DFT results

crystal & space group & functional & HSE06 mean hole effective mass m_h* [m₀] \\
\hline
SrS3 & Aea2 & HSE06 with spin-orbit coupling where it matters, averaged at 300 K, over all directions & 0.78 \\